Computed values

Ti2Pd3Au [P4mm] by r2SCAN → plasma frequency 3.82 eV, rms Fermi velocity 5.07 ×10⁵ m/s, resistivity times mean free path 17.8 ×10⁻¹⁶ Ω m², lowest plasma frequency 2.82 eV, highest plasma frequency 4.24 eV, resistivity times mean free path along best axis 14.3 ×10⁻¹⁶ Ω m²
ZrMn2Zn3 [P4/mmm], -3% biaxial strain in the (001) plane by LDA → magnetic moment 0.00 μB/atom
TiPd₄Zn₃ [Pmma, No. 51] by r2SCAN → mean Bader basin volume (Ti) 9.6 Å³, mean Bader basin volume (Pd) 17.5 Å³, mean Bader basin volume (Zn) 11.7 Å³
FrScS₂ [P6₃/mmc, No. 194] by PBEsol → lowest optical phonon at the zone centre (negative if imaginary) 37.81 cm⁻¹, mean electronic relative permittivity 6.400, long-wavelength refractive index (mean over directions) 2.530, birefringence (extraordinary less ordinary index) -0.157
Cu₂ZnGeTe₂S₂ [C2, No. 5] by r2SCAN (remark: without LO-TO splitting) → highest zone-center phonon 328 cm-1
Sc(NH3)(NH2)F2 [P21/c] by HSE06 → computed band gap 6.84 eV
Ba₃TiO₅ [Amm2, No. 38] by r2SCAN → electronic permittivity 4.46, lowest optical vibration at Γ 60 cm⁻¹, highest vibration at Γ, with the longitudinal shift 598 cm⁻¹, mean frequency of the polar vibrations 105 cm⁻¹
Ta₄Co₇Ag [R3̄m, No. 166], -2% uniaxial deformation along [11̄00] by PBEsol → magnetic moment 0.04 μB/atom
Ac (100)/Ra (100) by r²SCAN+rVV10 → work of separation 0.70 J/m², shortest distance across 3.75 Å, contact potential 0.26 eV
Sc₃TaN₄ [Cmmm, No. 65] by PBEsol+DMFT at 600 K → magnetic ions' share of the states at the poorer edge of the gap by DMFT, taken as 0 if there is no gap or a wide band sets it 0.00 %
C14H14BrNO5 [P21], Br vacancy by r²SCAN+rVV10 with HSE06 band edges → unpaired electrons (charge 0) 1
(1 0 0) cubic Laves phase HfCr₂ surface by r2SCAN → surface energy 2.37 J/m2
Pd₅Te [C2/m, No. 12] by r2SCAN → shear modulus 36 GPa, Young's modulus 100 GPa
C12H8CdN8S2 [P-1] by r²SCAN+rVV10 → elastic constant (C45) 9.8 GPa, elastic constant (C46) -11.7 GPa, elastic constant (C56) -10.9 GPa
melt-quenched amorphous Ge₁₀Se₅₇S₃₃ (at.%) by r²SCAN with HSE06's shift (remark: a learned potential made the glass) → refractive index at 1550 nm 2.356
CuMnO2 [C2/m] by r²SCAN+U shifted to the HSE06 gap → computed onset above band gap 0.45 eV, onset of direct absorption at 10 per μm 2.53 eV, direct absorption at 589 nm 0.00 per μm, efficiency of an ideal solar cell 0.5 μm thick by direct absorption 11.9 %